Calculated properties

[DFT-r2SCAN] Mg3Hf2TaN6 (magnesium hafnium tantalum nitride) [C2/m], (100)-oriented surface, d_slab = 19.9 Å: near-Fermi-level density of states (DOS, window half-width ≈ 0.2 eV) = 0.159 states/eV per atom
[r²SCAN+rVV10] amorphous Ge21In15Te64 (remark: a learned potential made the glass; this method failed its lab check; its conductivities tend to be low): AF thermal conductivity at 100 K = 0.130 W m⁻¹ K⁻¹, AF thermal conductivity at 150 K = 0.134 W m⁻¹ K⁻¹, AF thermal conductivity at 200 K = 0.136 W m⁻¹ K⁻¹, AF thermal conductivity at 250 K = 0.137 W m⁻¹ K⁻¹, AF thermal conductivity at 400 K = 0.138 W m⁻¹ K⁻¹, AF thermal conductivity at 500 K = 0.139 W m⁻¹ K⁻¹